Calculated properties

We ran r²SCAN on BaSrCa2Ag4 [R-3m] and found that its states at the Fermi level per eV per atom of its element (Ba 5d) is 1.54, its states at the Fermi level per eV per atom of its element (Sr 4d) is 1.10, its states at the Fermi level per eV per atom of its element (Ca 3d) is 0.65 and its states at the Fermi level per eV per atom of its element (Ag 4d) is 0.035.
When RuOs [Pmma] is calculated with r²SCAN, the density is 17.60 g/cm³, the energy above competing phases is -1 meV/atom, the cohesive energy is 7.18 eV/atom and the states at Fermi level is 0.62 per eV per atom.
We ran HSE06 with spin–orbit coupling on positive charge carriers (holes) in K2PbCr2O8 [R-3m] (remark: The holes are so heavy that they may hop rather than move in bands, which the calculation assumes) and found that its highest power factor over relaxation time (300 K) is 19 ×10¹⁰ W/(m K² s), its highest power factor over relaxation time (600 K) is 20 ×10¹⁰ W/(m K² s) and its highest power factor over relaxation time (900 K) is 20 ×10¹⁰ W/(m K² s).
We ran r²SCAN on ThCuPO [P4/nmm] and found that its electrons per atom (filled shells, Th 6d) is 1.9, its band centre from the Fermi level (filled shells, Th 6d) is -5.06 eV, its electrons per atom (filled shells, Th 5f) is 0.7, its band centre from the Fermi level (filled shells, Th 5f) is -3.71 eV, its electrons per atom (filled shells, Cu 3d) is 9.7 and its band centre from the Fermi level (filled shells, Cu 3d) is -3.57 eV.